compound  space group  case  functional  remark  result
Mg5ZnSn4  P4/mmm, no. 123  -  r2SCAN meta-GGA  -  Mg–Mg nearest-neighbor distance 2.95 angstrom; Mg–Zn nearest-neighbor distance 2.96 angstrom; Mg–Sn nearest-neighbor distance 3.08 angstrom
LaMnF6  P2_1/c, no. 14  -  r²SCAN+U  -  net magnetic moment μ 0.0 μ_B/atom
BaZrN2(001) [P4/nmm]/YF3(010) [Pnma] heterostructure  -  -  r²SCAN+rVV10 with HSE06 band edges  -  valence band discontinuity ΔE_v (positive if higher in the film) 7.34 eV; conduction band discontinuity ΔE_c (positive if higher in the film) -0.99 eV
SrAg2RhF8  P2/m  -  HSE06 hybrid DFT  -  calculated single-spin-channel band gap 4.28 eV
RbAc2AgS4  Cmcm, no. 63  -  r²SCAN+rVV10  -  energy above the convex hull 19 meV atom⁻¹; cohesive energy 4.91 eV per atom; ρ 5.49 g/cm3; formation energy with SOC -1.913 eV per atom
Y2MgCoO6  P21/c  -  r²SCAN+U  -  Curie–Weiss temperature -4.6 K
Ba3AsN  P6_3/mmc, no. 194  -  HSE06 + SOC  -  undoped Seebeck coefficient at 900 K -53 μV/K
Cs3(NH3)4F3  I-43d  -  r2SCAN meta-GGA  signs depend on the cell's orientation  d14 5.3 pC/N
Cs3VO4  Imm2  on the lattice of Cs3TaO4  HSE06 hybrid DFT  -  CBM effective mass 0.63 m_0
TiCrMn2  Fm-3m  -  r2SCAN meta-GGA  -  450 nm reflectance 46 %; 550 nm reflectance 50 %; 633 nm reflectance 62 %; 650 nm reflectance 61 %
CsCl-type ScAl  -  Y in dilute solid solution  r2SCAN meta-GGA  it replaces Sc  solution energy E_sol at solute saturation 0.31 eV; ΔV 8.6 Å³ per solute atom; vacancy–solute binding energy at the most strongly binding neighbor site 0.09 eV
TaCrGe  P-62m, no. 189  -  r2SCAN meta-GGA  -  DOS near E_F (about ±0.2 eV) 0.564 states/eV per atom
FeSnSe2O6  P2_1/c, no. 14  -  r²SCAN+U+rVV10  -  E_f -1.3 eV per atom
Sc2CrAlC  P4/mmm, no. 123  -  r²SCAN + SOC  -  MAE per unit volume -0.21 MJ/m³; MAE -0.11 meV per magnetic atom
Ti3MoSi4  Pmmm, no. 47  -  r2SCAN meta-GGA  -  DOS near E_F (about ±0.2 eV) 0.551 states/eV per atom
L12 VPd3  -  -  WC  -  DOS near E_F (about ±0.4 eV) 1.002 states/eV per atom; degree of spin polarisation around E_F 76.14 %; largest atomic spin magnetic moment 1.293 μ_B
ScNb2Fe9  R-3m, no. 166  -  r2SCAN meta-GGA  -  V/N 14 Å³ per atom
La2SnO (2 1 0)  Pnma, no. 62  -  r2SCAN meta-GGA  on (210), N next to La, H to La and Sn  r²SCAN barrier height ΔE‡ for dissociating adsorbed NH3 0.78 eV; E_TS for NH3 dissociation in r2SCAN -0.15 eV; final-state energy for NH3 dissociation onto adjacent sites (r2SCAN) -1.29 eV
Nd3FeGaS7  P6_3, no. 173  -  r2SCAN meta-GGA  -  1D u_rms(Nd) at 0 K 0.038 angstrom; 1D u_rms(Fe) at 0 K 0.052 angstrom; 1D u_rms(Ga) at 0 K 0.043 angstrom; 1D u_rms(S) at 0 K 0.052 angstrom
Y5In2Si2  Cmce, no. 64  -  r2SCAN meta-GGA  -  electric field gradient V_zz at In 13.1 ×10²¹ V/m²; η of the EFG at In 0.48; magnitude of the In quadrupole coupling constant 245 MHz; highest In NQR frequency 40.1 MHz; electric field gradient V_zz at Si 2.49 ×10²¹ V/m²; η of the EFG at Si 0.03
cubic diamond (C)  -  H in an interstitial position next to substitutional As  HSE06 hybrid DFT  As_C–H_i(+2) is lower with its parts further apart  binding energy E_b (Fermi energy at the valence band edge, positive = bound) -1.16 eV
UCr5P3  P2_1/m, no. 11  -  r2SCAN meta-GGA  -  number of electrons in occupied 6d states per U atom 3.0; number of electrons in occupied 5f states per U atom 3.0; occupied U 5f band center relative to the Fermi level -0.91 eV; number of electrons in occupied 3d states per Cr atom 5.1; occupied Cr 3d band center relative to the Fermi level -2.40 eV; number of electrons in occupied 3p states per P atom 3.7
BaIrRhO6  P-31c, no. 163  -  r²SCAN-L  -  calculated band-gap energy 0.0 eV
Ba5Mg4Ga4  I4/m, no. 87  -  r2SCAN meta-GGA  -  g(E_F) 0.72 per eV per atom